Crystal & Symmetry & Method & Remark & Result \\
\hline
calcite-type scandium borate & #167 & SCAN+rVV10 & - & unit cell volume (hexagonal axes, Z = 6) 298.7 Å³ \\
stannite-type CZTSe & - & PBE & - & unit cell volume (Z = 2) 383.7 Å³ \\
SrRh2P2 & #139 & MACE-MPA-0 (machine-learned potential) & - & unit cell volume 189.8 Å³; number of formula units Z 2; volume per atom 18.98 Å³ \\
MoTeSe2 & P-6m2 & r2SCAN+rVV10 & - & unit cell volume (Z = 1) 96.32 Å³ \\
Zr3AlC2 MAX phase & P63/mmc & r2SCAN+rVV10 & - & unit cell volume 190.9 Å³; number of atoms in the cell 12 \\
InNbO3 & R3m & r2SCAN & - & cell volume V (hexagonal axes) 205.8 Å³; number of formula units Z 3 \\
TaHfV2N4 & #25 & HSE06 & - & volume of the unit cell 79.20 Å³; number of formula units Z 1; volume per atom 9.900 Å³ \\
ordered HfSnSe3.5S0.5 & #8 & MACE-MPA-0+D3(BJ) (machine-learned potential) & - & conventional cell volume 604.0 Å³; number of atoms in the cell 24 \\
Cu2MnHfS4 & #121 & PBE & not the ground state & cell volume V 331.2 Å³; number of formula units Z 2 \\
Ca3SnN & #221 & vdW-DF-C09 & - & unit-cell volume (Z = 1) 113.6 Å³ \\
UON & #166 & PBEsol & - & cell volume (hexagonal axes) 220.3 Å³; number of atoms in the cell 18 \\
BiFe(BO3)2 & #148 & r2SCAN+U & - & unit cell volume (hexagonal axes, 30 atoms) 325.5 Å³ \\
CuO (copper(II) oxide) & #131 & PBEsol & - & volume of the conventional unit cell (4 atoms) 42.66 Å³ \\
AuAgCu2 & #123 & PBE & doubtful: it relaxed to a cell whose proportions differ from the given one's by over 8% & unit cell volume 59.47 Å³; number of formula units Z 1 \\
ordered Hf0.5Zr0.5Co2 & #216 & SevenNet-l3i5 (machine-learned potential) & - & unit-cell volume (24 atoms) 327.6 Å³ \\
K2MnBr6 & #87 & r2SCAN+rVV10 & - & unit cell volume 521.5 Å³; number of atoms in the cell 18 \\
CsCoF4 & Pmma & r2SCAN+U & - & unit-cell volume 194.9 Å³; number of atoms in the cell 12 \\
calcite-type ferric borate & - & HSE06 & - & unit cell volume (hexagonal axes) 268.5 Å³; number of atoms in the cell 30 \\
LiTaIrAl & #216 & LDA & - & unit cell volume 223.0 Å³; number of atoms in the cell 16 \\
Ca3BeTiN4 & #52 & PBEsol & - & volume of the unit cell 475.6 Å³; number of formula units Z 4; volume per atom 13.21 Å³ \\
MnMoCl6 & R-3 & r2SCAN+U+rVV10 & - & volume of the conventional unit cell (hexagonal axes) 541.2 Å³; number of formula units Z 3; volume per atom 22.55 Å³ \\
Se (selenium) & #221 & PBEsol & - & conventional cell volume (1 atom) 21.62 Å³ \\
LiCdC12 & #191 & r2SCAN & doubtful: it relaxed to a cell whose proportions differ from the given one's by over 8% & conventional cell volume (Z = 1) 170.8 Å³; volume per atom 12.20 Å³ \\
AgSb3S6 & #12 & LDA & - & unit cell volume 427.9 Å³; number of atoms in the cell 20 \\
ordered Ga0.5Al1.5O3 & #146 & HSE06 & - & unit cell volume (hexagonal axes, 30 atoms) 262.2 Å³ \\
K2HgGeSe4 & #121 & r2SCAN+rVV10 & - & conventional cell volume 433.1 Å³; number of atoms in the cell 16; volume per atom 27.07 Å³ \\
Ge2Au2Te5 & P-3m1 & rVV10 & - & unit cell volume 244.6 Å³; number of atoms in the cell 9 \\
hilgardite-1A (Ca2B5O9Cl·H2O) & P1 & r2SCAN & - & unit cell volume (Z = 1) 205.4 Å³ \\
Ca2Fe3CoSi4 & C222 & PBEsol & - & conventional cell volume 295.4 Å³; number of formula units Z 2 \\
BaSb2O4 & C2/m & r2SCAN+rVV10 & - & cell volume 577.9 Å³; number of atoms in the cell 28 \\
Ca2GaSn & #38 & r2SCAN & - & unit cell volume 226.7 Å³; number of atoms in the cell 8 \\
CaOsFeP2 & #119 & vdW-DF2 & doubtful: it relaxed to a cell whose proportions differ from the given one's by over 8% & cell volume 175.8 Å³; number of formula units Z 2; volume per atom 17.58 Å³ \\